Task: estimate the the RPA on the volume (on r²SCAN's orbitals) result for CrB-type ScSi in Cmcm.
Answer: equilibrium volume V0 within the random phase approximation (RPA) 17.98 Å³ per atom